Cu2AgO4 (I41/a, #88), double counting: following, bands: r2scan, kelvin: 600 by r2SCAN+DMFT at 600 K with no U on the anions, paramagnetic → theoretical paramagnetic-phase band gap from dynamical mean-field theory 0.0 eV, ratio of the DMFT effective mass to the band mass 1.04, γ_DMFT per f.u. 12.3 mJ/(mol K²), DMFT long-time local moment along one axis in the paramagnetic state, maximum over sites 0.08 μB, largest equal-time local moment along one axis in DMFT 0.76 μB